When Ni2GeO4 (Fd-3m) (at 8 GPa) is calculated with HSE12s, the magnetic moment is 0.57 μB per atom.